{"formula": "Gd3Pb7", "sg": "Cmmm", "xc": "MACE-MPA-0 (machine-learned potential)", "bulk modulus K [GPa]": 47}
{"formula": "triclinic As2Ca3MgN6", "sg": "P1", "xc": "PET-OMat-S (machine-learned potential)", "bulk modulus K [GPa]": 105}
{"formula": "monoclinic AlGe6Y2", "sg": "C2/m", "xc": "r2SCAN meta-GGA", "bulk modulus K [GPa]": 82}
{"formula": "orthorhombic HfRh2Zn", "sg": "Pmmm", "xc": "GGA-PBEsol", "bulk modulus K [GPa]": 198}